Heusler AlTaNi2 by rVV10 → cell volume V 217.4 Å³, number of atoms in the cell 16, volume per atom 13.59 Å³
Mo2W (space group P-1, No. 2) by r²SCAN → unit cell volume (Z = 2) 94.77 Å³, volume per atom 15.79 Å³
VTaC (space group P3m1, No. 156) by LDA → cell volume (3 atoms) 35.93 Å³
BeZn4Ca15O20 (space group P1, No. 1) by r2SCANh → cell volume V (40 atoms) 516.4 Å³
1T-niobium disulfide (space group P-3m1, No. 164) by r2SCAN+D3(BJ) → unit cell volume (Z = 1) 57.82 Å³
rocksalt zirconium nitride (space group Fm-3m, No. 225) by MACE-MPA-0 (machine-learned potential) → unit cell volume (Z = 4) 97.95 Å³
AlBNP (space group Pmc21, No. 26) by vdW-DF2 → cell volume 97.19 Å³, number of formula units Z 2, volume per atom 12.15 Å³
Ga2In3AsNSb3 (space group P1, No. 1) by SevenNet-l3i5+D3(BJ) (machine-learned potential) → cell volume (Z = 1) 262.2 Å³, volume per atom 26.22 Å³
InB3N4 (space group Pm, No. 6) by sX-LDA → conventional cell volume (Z = 1) 66.86 Å³
Ti2CS (space group P63/mmc) by MS2 → unit-cell volume (Z = 2) 99.04 Å³
Zn2Mn6CSe (space group P4/mmm, No. 123) by MACE-MPA-0 (machine-learned potential) → conventional cell volume 143.4 Å³, number of atoms in the cell 10
Pb3SnSi4C5Ge3 (space group Pm, No. 6) by MACE-MPA-0 (machine-learned potential) → cell volume V (Z = 1) 288.2 Å³
V6EuGe6 (space group P6/mmm, No. 191) by PBE+U → unit cell volume 206.8 Å³, number of formula units Z 1
perovskite yttrium scandate by MACE-MPA-0 (machine-learned potential) → volume of the conventional unit cell (Z = 4) 250.6 Å³
LaNi2As2 (space group Fmmm) by HISS+SOC → unit cell volume (20 atoms) 334.5 Å³
InScN2 (space group R3m) by LDA → unit-cell volume (hexagonal axes) 174.1 Å³, number of atoms in the cell 12
Al3Be2Mg2Li3S10 (space group P21, No. 4) by r²SCAN → unit-cell volume (40 atoms) 765.6 Å³
HfSr2S4 (space group Pbam, No. 55) by r2SCAN+rVV10 → unit-cell volume (14 atoms) 344.8 Å³
magnesium orthogermanate (Mg2GeO4) (space group Fd-3m, No. 227) by r²SCAN → volume of the unit cell (Z = 8) 559.9 Å³
Cr2YTbO8 (space group F222, No. 22) by r2SCAN+U → volume of the conventional unit cell 635.0 Å³, number of atoms in the cell 48
AlFe2Mo (space group Fm-3m, No. 225) by GGA-PBE (remark: not the ground state) → volume of the conventional unit cell (16 atoms) 199.6 Å³
Zr2B2Bi (space group P-6m2, No. 187) by r²SCAN → cell volume V 78.40 Å³, number of atoms in the cell 5
Ga2Y3 (space group P4/mbm, No. 127) by r²SCAN → unit-cell volume (10 atoms) 254.0 Å³, volume per atom 25.40 Å³
PdPtSeS3 (space group Cm, No. 8) by rev-vdW-DF2 → unit cell volume (12 atoms) 245.4 Å³